crystal	space group	functional	result
orthorhombic Ba4Ni3CoS8	#38	DFT (r2SCAN)	volume of the unit cell (Z = 2) 722.9 Å³
Pt4Mg3In5	P-43m	DFT (PBEsol)	volume of the unit cell (12 atoms) 252.0 Å³
hexagonal NbS2	#187	r2SCAN+D3(BJ)	volume of the conventional unit cell (Z = 1) 62.55 Å³
Ga3PSb2	F222	DFT-LDA	cell volume V (Z = 4) 597.5 Å³
orthorhombic CrVP2	#44	MACE-MPA-0 (machine-learned potential)	unit cell volume (8 atoms) 101.9 Å³
trigonal Ti2PtS4Se2	#156	DFT-LDA	cell volume 166.4 Å³; number of atoms in the cell 9
In3Sn	Pmmn	MS-B86bl	unit cell volume (8 atoms) 213.6 Å³
α-Fe	-	DFT-LDA	volume of the conventional unit cell (2 atoms) 20.84 Å³